DFT results

tetragonal FePt4Zn [P4/mmm] / HSE06 hybrid DFT / unit cell volume (6 atoms) 87.21 Å³
Ba3B2N4 [P212121] / HSE06 hybrid DFT / cell volume 693.7 Å³ / number of atoms in the cell 36 / volume per atom 19.27 Å³
monoclinic Ba2ZnCd3Al2Si2 [C2] / r2SCAN meta-GGA / cell volume V 477.6 Å³ / number of formula units Z 2
orthorhombic BaAg2SnS4 [I222] / r²SCANh / unit-cell volume 405.4 Å³ / number of formula units Z 2
CsRhSeS [R3m] / r²SCAN+rVV10 / cell volume V (hexagonal axes, Z = 3) 282.6 Å³
CuPt-type PtAg / DFT (PBE) / unit-cell volume (hexagonal axes, 6 atoms) 98.41 Å³ / volume per atom 16.40 Å³
hexagonal MoReS4 [P-6m2] / r²SCAN+rVV10 / unit-cell volume 108.5 Å³ / number of atoms in the cell 6
rhombohedral AgLuTe2 [R-3m] / r2SCAN meta-GGA / conventional cell volume (hexagonal axes) 341.0 Å³ / number of atoms in the cell 12
monoclinic Pb4Hg2SeTe5 [Cm] / DFT (PBEsol) / volume of the unit cell (24 atoms) 866.9 Å³
tetragonal PbCeN [P4/nmm] / r2SCAN meta-GGA / unit cell volume 135.8 Å³ / number of formula units Z 2
InAl3Ga2Te3Se3 [Cm] / r²SCAN+D3(BJ) / unit-cell volume 697.7 Å³ / number of atoms in the cell 24
cubic Mg3Pd3As4 [P-43m] / DFT (PBE) / volume of the unit cell 221.4 Å³ / number of atoms in the cell 10
cubic molybdenum monocarbide [F-43m] / DFT-LDA / unit cell volume (8 atoms) 98.78 Å³ / volume per atom 12.35 Å³
2H graphite (carbon) / r²SCAN+rVV10 / unit-cell volume (4 atoms) 34.73 Å³
trigonal Hf2V [P-3m1] / r²SCAN+D4 / cell volume 59.64 Å³ / number of formula units Z 1
tetragonal PrCoCH [P42/mmc] / r2SCAN meta-GGA / volume of the conventional unit cell 101.4 Å³ / number of atoms in the cell 8
monoclinic MnCrS4 [P2/m] / r²SCAN+rVV10 / unit cell volume (Z = 1) 109.0 Å³ / volume per atom 18.16 Å³
tetragonal HfAu2 [I4/mmm] / SCAN / conventional cell volume 107.0 Å³ / number of formula units Z 2
tetragonal Co2CrS4 [P-42m] / r²SCAN+rVV10 (remark: doubtful) / cell volume V (Z = 1) 135.8 Å³
orthorhombic CaMg2PdPt [Cmcm] / r2SCAN meta-GGA / volume of the unit cell 412.1 Å³ / number of formula units Z 4
Lu4CNO2 [I4/mmm] / DFT (PBEsol) / volume of the conventional unit cell (16 atoms) 208.8 Å³ / volume per atom 13.05 Å³
tetragonal CrCu3 [I4/mmm] / DFT-LDA / conventional cell volume (8 atoms) 91.71 Å³
KSnAs [P63mc] / r2SCAN meta-GGA / unit-cell volume 189.8 Å³ / number of formula units Z 2
orthorhombic Sc3AlN4 [Cmc21] / r2SCAN meta-GGA / conventional cell volume 1779 Å³ / number of formula units Z 20 / volume per atom 11.12 Å³
TaSi [Cmmm] / DFT (PBE) / volume of the conventional unit cell 63.45 Å³ / number of atoms in the cell 4
orthorhombic TaNb2C3 [Immm] / PET-MAD-S 1.6 (machine-learned potential) / conventional cell volume (12 atoms) 135.3 Å³
monoclinic CdSn2O3 [C2/m] / r2SCAN meta-GGA / volume of the unit cell (Z = 4) 425.6 Å³
zinc-blende gallium bismuthide / PET-OMat-S (machine-learned potential) / unit-cell volume 271.1 Å³ / number of formula units Z 4 / volume per atom 33.89 Å³
ZrHf2CuN [P4/mmm] / r²SCAN+SOC / cell volume 83.28 Å³ / number of atoms in the cell 5 / volume per atom 16.66 Å³
cubic AgZr2 [Fd-3m] / DFT (PBE) / unit cell volume (96 atoms) 2074 Å³
cubic NiCu [Pm-3m] / EAM (force field) / unit cell volume 24.21 Å³ / number of atoms in the cell 2 / volume per atom 12.10 Å³
tetragonal Na2TaNbO6 [P4/mmm] / DFT (PBE) / volume of the unit cell (10 atoms) 125.8 Å³ / volume per atom 12.58 Å³